## Li8SeS3 (space group No. 221)
GGA-PBEsol results
polycrystalline longitudinal elastic wave velocity vl: 6.361 km/s
transverse wave speed cT in a polycrystalline solid: 3.945 km/s
Debye characteristic temperature from elastic data: 517.5 K

## trilithium antimonide (Li3Sb) (space group No. 225), -0.75% strain applied along the [111] axis
GGA-PBEsol results
polycrystalline longitudinal elastic wave velocity vl: 4.553 km/s
transverse wave speed cT in a polycrystalline solid: 2.845 km/s
Debye characteristic temperature from elastic data: 363.2 K

## Na2Te (space group Fm-3m), -0.8% uniaxial strain along [110]
GGA-PBEsol results
polycrystalline longitudinal elastic wave velocity vl: 3.450 km/s
transverse wave speed cT in a polycrystalline solid: 1.962 km/s
Debye characteristic temperature from elastic data: 205.6 K

## B1 cadmium(II) telluride
GGA-PBEsol results
polycrystalline longitudinal elastic wave velocity vl: 3.418 km/s
transverse wave speed cT in a polycrystalline solid: 1.731 km/s
Debye characteristic temperature from elastic data: 192.4 K
experimental value: CdTe (sphalerite, F-43m): Debye temperature 158 K (best fit to thermal property data); CdTe (zincblende, F-43m): longitudinal speed of sound 3.35 km/s, transverse speed of sound 1.7 km/s (300 K)